Computed values

r2SCAN predicts that KNaB2O4 (space group P1) has a net magnetization of 0.00 μB per atom.
PBEsol predicts that Na$_{2}$CaSiO$_{4}$ (sodium calcium orthosilicate) (space group I-42m) has a calculated minimum vertical band gap of 4.426 eV.
r2SCAN gives Mg$_{4}$Na$_{3}$RbF$_{12}$ (space group Cmcm) (remark: without LO-TO splitting) a highest optical phonon frequency at Γ of 583 cm-1.
r2SCAN predicts that CoAl (cobalt aluminide) (space group P4/mmm) (at the lattice parameters of TaAl) (remark: doubtful) has a direction-averaged Drude plasma frequency of 5.531 eV, an unscreened plasma energy in the basal plane of 5.589 eV, an intraband plasma frequency ω$_{p}$ (E ∥ c) of 5.413 eV, a product of resistivity and electron mean free path, averaged over directions of 13.80 10⁻¹⁶ Ω m², a basal-plane ρλ of 13.19 10⁻¹⁶ Ω m² and a (ρλ)_c of 15.22 10⁻¹⁶ Ω m².
PBEsol predicts that GeCuPF (space group P4/mmm) has a D(E) averaged from about 0.2 eV below to about 0.2 eV above E$_{F}$ of 0.156 states/eV per atom, an average v$_{F}$ of 11.34 10⁵ m/s, an arithmetic mean of the Voigt and Reuss shear moduli of 48.72 GPa, a Young's modulus (Voigt–Reuss–Hill average) of 124.9 GPa, an elastic stiffness constant C$_{11}$ of 140.0 GPa and an elastic stiffness constant C$_{12}$ of 51.94 GPa.
RPBE predicts that HgAgAsTe$_{3}$ (space group Cc) (compare: mixture) has a GGA-RPBE atomic volume of 35.16 Å3/atom and a RPBE enthalpy of formation ΔH$_{f}$ at 0 K of -0.023 eV atom⁻¹.
r2SCAN gives Na$_{2}$CsHSe$_{2}$ (space group I4mm) a D$_{calc}$ of 3.42 g/cm^3 and an E$_{coh}$ of 2.73 eV atom⁻¹.
PBEsol predicts that AlBN2 (space group P3m1) (-2.25% uniaxial strain along [1-100]) has a calculated energy gap of 3.86 eV.
r2SCAN gives Cs2LiCuCl4 (space group C2) an average volume per atom of 29.6 Å3/atom.
r²SCAN+rVV10 gives ZrHg$_{4}$Cl$_{5}$ (space group Cmmm) a net magnetization of 0.00 μB per atom.
r2SCAN predicts that In$_{4}$Cu (space group Im-3m) has a heat of formation of 0.03 eV atom⁻¹.
derived from perturbation theory for the dielectric response (r²SCAN) gives LiO$_{2}$ (lithium superoxide) (space group C2/m) an in-plane birefringence Δn of 0.412.
LDA predicts that AlPtTi$_{2}$ (space group I4/mmm) has a D(E) averaged from about 0.2 eV below to about 0.2 eV above E$_{F}$ of 1.193 states/eV per atom and an average v$_{F}$ of 3.338 10⁵ m/s.
r²SCAN+rVV10 gives KPbHS2 (space group Cm) a net magnetization of 0.00 μB per atom.
r2SCAN gives TiAgS$_{2}$ (space group P-3m1) a basal-plane ρλ of 10.54 10⁻¹⁶ Ω m² and a (ρλ)_c of 57.82 10⁻¹⁶ Ω m².
PBE gives GaB2P3 (space group P3m1) a bulk modulus K of 115 GPa.